Simulation summary

Zr2Ni3Al9 (C2/c) by r²SCAN → (ρλ)_max (worst transport axis) 49.7 ×10⁻¹⁶ Ω m²
Rb4CdBr6 (R-3c), (01-12) surface, ending in half a plane of Rb over Br by r2SCAN+rVV10 → surface energy γ̄ (mean of top and bottom surfaces) 0.30 J m⁻², average isotropic surface stress (positive = tensile) 0.1 N/m
Ti2MnCoRh2Ga2 (P-4m2), (101) surface, ending in half a plane of MnCo over 2 Ti by r²SCAN → work function Φ 3.88 eV
FeSnSbO6 (P42nm) by r2SCAN+U → average Bader volume of Fe 7.6 Å3, average Bader volume of Sn 9.8 Å3, average Bader volume of Sb 8.9 Å3, average Bader volume of O 12.7 Å3
CoNiPt2 (No. 2) by GGA-PBEsol → formation energy from the elements -0.06 eV atom⁻¹
Cs2CaMnI6 (No. 164) by r2SCAN+U+rVV10 → me* 2.40 m_e
MgV4O4(PO4)4 (No. 2) by r2SCAN+U → bandgap pressure coefficient αP -21.5 meV/GPa, calculated derivative of the band gap with respect to ln V 2.21 eV, volume dependence of the magnetic moment, ∂ln m/∂ln V -0.17, bulk modulus of elasticity 103 GPa
Na2CaP2O7 (P-1), (011) surface, ending in Ca over 2 O by r²SCAN → surface energy γ 0.70 J m⁻²